DFT results

We ran PET-OMAD-S (machine-learned potential) on YScTa2O8 (space group P2) and found that its bulk modulus K is 124 GPa. We ran r2SCAN+rVV10 on tetragonal BrNU (space group P4/nmm) and found that its bulk modulus K is 49 GPa. We ran DFT-LDA on tetragonal Pb2Se2TeZn (space group I4/mmm) and found that its bulk modulus K is 57 GPa. We ran GGA-PBEsol on D03 LaMg3 and found that its bulk modulus K is 40 GPa. When monoclinic As2Ga3InSb2 (space group Pm) is calculated with PET-OMAD-S (machine-learned potential), the bulk modulus K is 53 GPa. We ran PET-OMAD-S (machine-learned potential) on tetragonal Ga2PSb (space group P-4m2) and found that its bulk modulus K is 61 GPa. We ran r²SCAN on monoclinic GeNi8Si7Ta8 (space group Pm) and found that its bulk modulus K is 229 GPa. When hexagonal AlTi (space group P63/mmc) is calculated with r²SCAN, the bulk modulus K is 113 GPa. In the lab, AlTi (γ, P4/mmm) shows a bulk modulus of 110 GPa (298 K). We ran r²SCAN on tetragonal EuOs4P4Sr (space group P4/mmm) and found that its bulk modulus K is 101 GPa. We ran GGA-PBEsol on BaSrNBr (space group P2/m) and found that its bulk modulus K is 46 GPa. We ran MACE-MPA-0 (machine-learned potential) on hexagonal AgGeLi (space group P63/mmc) and found that its bulk modulus K is 59 GPa. When CsCl-type RuZr is calculated with PET-MAD-S 1.6 (machine-learned potential), the bulk modulus K is 141 GPa. We ran PET-OMAD-S (machine-learned potential) on Re3Ga (space group Pm-3n) and found that its bulk modulus K is 293 GPa. When CuPt-type GaInP2 is calculated with GGA-PBEsol, the bulk modulus K is 73 GPa. We ran r2SCAN+rVV10 on monoclinic Ag2HgO2 (space group C2/m) and found that its bulk modulus K is 38 GPa. We ran MACE-MPA-0 (machine-learned potential) on rock-salt LaSe and found that its bulk modulus K is 67 GPa. Experimentally, LaSe (Fm-3m) has a bulk modulus of 74 GPa.